DFT results

Crystal, Functional, Binding energy Eb [meV Å⁻²], van der Waals gap [Å], Interface dipole [eV]
MoSTe on phosphorene, r2SCAN+rVV10, 19.03, 3.721, -0.128
MoSSe/MoS₂ heterobilayer, r2SCAN+rVV10, 17.75, 3.489, -0.063